Calculated properties

A cobalt atom occupying a scandium lattice site in cubic Sc$_4$C$_3$ (I-43d) was studied in r²SCAN with HSE06 band edges (remark: further charges may be stable), where its emission width at 300 K (electron capture at charge -1) equals 0.24 eV.
A neodymium atom occupying a strontium lattice site in scheelite strontium tungstate (I4$_1$/a) was studied in r²SCAN with HSE06 band edges (remark: further charges may be stable), where its emission width at 300 K (hole capture at charge 0) equals 0.70 eV.
Within r²SCAN+rVV10 with HSE06 band edges, a bromine atom occupying a selenium lattice site in triclinic InSe$_3$ (P1) (at (0.56, 0.9, 0.86), Wyckoff 1a) is found to have an emission width at 300 K (hole capture at charge -1) of 0.34 eV.
Within r²SCAN with HSE06 band edges, a vacancy on the strontium sublattice in trigonal SrSnTeO$_6$ (P312) is found to have an emission width at 300 K (electron capture at charge -1) of 0.71 eV.
Within r²SCAN with HSE06 band edges, Fe on Zn's site in 4H-ZnS (P63mc) (site 2a at 0 0 0) is found to have an emission width at 300 K (electron capture at charge +1) of 0.30 eV.
A nitrogen atom occupying an oxygen lattice site in rhombohedral octalithium plumbate (Li$_8$PbO$_6$) (R-3) was studied in r²SCAN with HSE06 band edges (remark: further charges may be stable), where its emission width at 300 K (hole capture at charge -1) equals 0.67 eV.
Within r²SCAN with HSE06 band edges, the bismuth self-interstitial in sillenite-type Bi$_{12}$GeO$_{20}$ (remark: further charges may be stable) is found to have an emission width at 300 K (hole capture at charge +2) of 0.44 eV.
Within r²SCAN with HSE06 band edges, a vacancy on the oxygen sublattice in monoclinic aluminum niobate (Wyckoff 4i, at 0.37 0 0.81 in direct coordinates) is found to have an emission width at 300 K (hole capture at charge +1) of 0.69 eV.
An oxygen atom occupying an arsenic lattice site in trigonal CaMg$_2$As$_2$ (P-3m1) was studied in r²SCAN with HSE06 band edges, where its emission width at 300 K (hole capture at charge 0) equals 0.38 eV.
Within HSE06 hybrid DFT, a beryllium atom occupying an yttrium lattice site in C-type yttria (at (0, 0, 0), Wyckoff 8a) is found to have an emission width at 300 K (electron capture at charge 0) of 0.68 eV.
Within DD-RSH-CAM, phosphorus at an interstitial site in h-boron nitride (P6$_3$/mmc) is found to have an emission width at 300 K (hole capture at charge -1) of 0.68 eV.
Within r²SCAN with HSE06 band edges, Mg on La's site in Ca4LaO(BO3)3 (Cm) is found to have an emission width at 300 K (electron capture at charge 0) of 0.83 eV.
Within r²SCAN with HSE06 band edges, a vacancy on the barium sublattice in tetragonal Ba$_2$ZnN$_2$ (I4/mmm) (remark: further charges may be stable) is found to have an emission width at 300 K (hole capture at charge +1) of 0.41 eV.
Within r²SCAN with HSE06 band edges, interstitial F in CaSnF6 (R-3) is found to have an emission width at 300 K (electron capture at charge 0) of 0.99 eV.
Within r²SCAN with HSE06 band edges, an aluminum atom occupying a zinc lattice site in monoclinic ZnAu$_2$F$_8$ (P2$_1$/c) (remark: further charges may be stable) is found to have an emission width at 300 K (hole capture at charge 0) of 0.37 eV.
The nickel self-interstitial in 2H-barium nickelate was studied in r²SCAN with HSE06 band edges, where its emission width at 300 K (hole capture at charge +1) equals 0.43 eV.